Q: What does DFT (r2SCAN) give for tetragonal ordered Cd₀.₂₅Hg₀.₇₅Te in I4̄2m?
A: The volume of the conventional unit cell (16 atoms) is 568.0 Å³.

Q: What does r2SCAN+rVV10 give for TlBiCdSe3 in R3m?
A: The volume of the conventional unit cell (hexagonal axes) is 529.4 Å³ and the number of atoms in the cell is 18.

Q: What does r2SCAN+D3(BJ) give for trigonal Nb₃S₅Se in P3m1?
A: The volume of the conventional unit cell is 178.2 Å³ and the number of formula units Z is 1.

Task: estimate the EAM (force field) result for tetragonal PtFe₂Pd in P4/mmm.
Answer: volume of the conventional unit cell 51.94 Å³, number of formula units Z 1 and volume per atom 12.99 Å³

Task: estimate the DFT (PBEsol) result for tetragonal YPt₂Si₂ in P4/nmm.
Answer: volume of the conventional unit cell 168.8 Å³, number of formula units Z 2 and volume per atom 16.88 Å³

Q: What does PBE+D3(BJ) give for hexagonal InSn in P6₃/mmc?
A: The volume of the conventional unit cell is 116.5 Å³, the number of formula units Z is 2 and the volume per atom is 29.13 Å³.

Task: estimate the MACE-MPA-0 (machine-learned potential) result for trigonal RbNaPH in P3m1.
Answer: volume of the conventional unit cell (4 atoms) 98.42 Å³ and volume per atom 24.61 Å³

Task: estimate the r2SCAN+D4 result for rhombohedral Ga₂S₃ in R3̄m.
Answer: volume of the conventional unit cell (hexagonal axes, 15 atoms) 283.2 Å³ and volume per atom 18.88 Å³

Task: estimate the DFT (r2SCAN) result for orthorhombic Ca₃Sc₄O₉ in Amm2.
Answer: volume of the conventional unit cell 777.0 Å³, number of formula units Z 4 and volume per atom 12.14 Å³

Task: estimate the r2SCAN+rVV10 result for monoclinic Tl₂TiBr₆ in P2₁/c.
Answer: volume of the conventional unit cell (Z = 2) 537.7 Å³

Task: estimate the PET-OMat-S (machine-learned potential) result for hexagonal TaMoN₂ in P6̄m2.
Answer: volume of the conventional unit cell (8 atoms) 84.03 Å³

Q: What does DFT (r2SCAN) give for cubic perovskite SrNbO₃?
A: The volume of the conventional unit cell is 65.80 Å³ and the number of formula units Z is 1.

Task: estimate the DFT (r2SCAN) result for rhombohedral NaRhSe₂ in R3̄m.
Answer: volume of the conventional unit cell (hexagonal axes) 244.3 Å³ and number of atoms in the cell 12

Task: estimate the MACE-MPA-0 (machine-learned potential) result for trigonal Ba₂ZnAu in P3m1.
Answer: volume of the conventional unit cell (4 atoms) 167.8 Å³

Task: estimate the r2SCAN+rVV10 result for monoclinic MnN₂O₂ in P2₁/m.
Answer: volume of the conventional unit cell (Z = 2) 154.5 Å³ and volume per atom 15.45 Å³

Q: What does LAK give for zinc-blende ScN?
A: The volume of the conventional unit cell is 119.5 Å³ and the number of formula units Z is 4.

Q: What does DFT (r2SCAN) give for rhombohedral Fe₂Co₄GaSi in R3̄m?
A: The volume of the conventional unit cell (hexagonal axes) is 268.1 Å³, the number of formula units Z is 3 and the volume per atom is 11.17 Å³.

Task: estimate the DFT (r2SCAN) result for tetragonal Be₃₆Ge(CN₂)₃₅N₂ in I4̄2m.
Answer: volume of the conventional unit cell (Z = 2) 2750 Å³

Task: estimate the DFT (r2SCAN) result for monoclinic BiSbTi₄O₁₁ in Cm.
Answer: volume of the conventional unit cell 412.6 Å³, number of formula units Z 2 and volume per atom 12.14 Å³

Q: What does HSEsol give for monoclinic Ca₃La₃AlGa₂Si₃ in C2?
A: The volume of the conventional unit cell (Z = 2) is 615.5 Å³.

Q: What does DFT (PBE) give for Pb2Hf2N3F3 in Pmmm?
A: The volume of the conventional unit cell is 152.0 Å³ and the number of formula units Z is 1.

Task: estimate the PET-OMat-S+D3(BJ) (machine-learned potential) result for pyrargyrite Ag₃SbS₃ in R3c.
Answer: volume of the conventional unit cell (hexagonal axes) 892.9 Å³ and number of atoms in the cell 42

Task: estimate the DFT (r2SCAN) result for monoclinic Ba₄AlTaO₈ in P2₁/c.
Answer: volume of the conventional unit cell (56 atoms) 924.6 Å³ and volume per atom 16.51 Å³

Q: What does r2SCAN+rVV10 give for monoclinic AgInO(AsO₄) in C2/c?
A: The volume of the conventional unit cell is 441.9 Å³ and the number of atoms in the cell is 32.

Task: estimate the DFT (r2SCAN) result for monoclinic MgAu₂O₄ in C2/c.
Answer: volume of the conventional unit cell (Z = 4) 334.0 Å³

Task: estimate the DFT (r2SCAN) result for NaCu5As2S8 in Pm.
Answer: volume of the conventional unit cell 305.9 Å³ and number of atoms in the cell 16

Task: estimate the DFT (PBEsol) result for orthorhombic ordered Sn₀.₃₇₅Si₀.₆₂₅ in Amm2.
Answer: volume of the conventional unit cell (16 atoms) 398.3 Å³

Q: What does rVV10 give for D022 VAl3 in I4/mmm?
A: The volume of the conventional unit cell is 117.6 Å³ and the number of formula units Z is 2.

Task: estimate the DFT (r2SCAN) result for trigonal CoMn₂F₆ in P3̄1m.
Answer: volume of the conventional unit cell 109.4 Å³ and number of formula units Z 1

Q: What does DFT (r2SCAN) give for orthorhombic W₂CoPt₅ in Amm2?
A: The volume of the conventional unit cell (Z = 2) is 236.0 Å³.

Task: estimate the DFT (PBEsol) result for rhombohedral Ni₃GaVSe₈ in R3m.
Answer: volume of the conventional unit cell (hexagonal axes, 39 atoms) 731.0 Å³

Q: What does DFT (r2SCAN) give for MnFe in P6mm?
A: The volume of the conventional unit cell is 81.16 Å³ and the number of atoms in the cell is 6.